(010) beta-SrHN surface, 3.9 Å thick film
functional: HSE06
conduction band minimum below the vacuum level: 1.40 eV

(11$\bar{2}$0) hexagonal delafossite AgFeO$_{2}$ surface, top layer AgFeO$_{2}$, then AgFeO$_{2}$, from the bulk band edges
functional: r2SCAN+U
conduction band minimum below the vacuum level: 3.67 eV

(120) orthorhombic Ag$_{2}$SnGeS$_{4}$ surface (space group Pmn2$_{1}$, #31), top layer Sn, then AgS$_{2}$ and S, from the bulk band edges
functional: r2SCAN
conduction band minimum below the vacuum level: 3.73 eV

(010) orthorhombic Sr$_{2}$C$_{3}$ surface (space group Fdd2, #43), top layer Sr, then C, from the bulk band edges
functional: r2SCAN
conduction band minimum below the vacuum level: 0.85 eV

orthorhombic AgC$_{4}$N$_{3}$ (space group Ima2, #46), sheet, 2 layers thick
functional: HISS
conduction band minimum below the vacuum level: 1.98 eV

(0001) rhombohedral HfSe$_{2}$ surface (space group R$\bar{3}$m, #166), top layer Se, then Hf, from the bulk band edges
functional: HSE06
conduction band minimum below the vacuum level: 5.02 eV

($\bar{1}$12) triclinic Y$_{11}$Nb$_{3}$O$_{24}$ surface (space group P1, #1), top layer O, then 5 O, from the bulk band edges
functional: HSE06
conduction band minimum below the vacuum level: 2.41 eV

(100) tetragonal Pb$_{2}$OF$_{2}$ surface (space group P4$_{2}$/nmc, #137), 16.3 Å thick film
functional: LDA
conduction band minimum below the vacuum level: 3.70 eV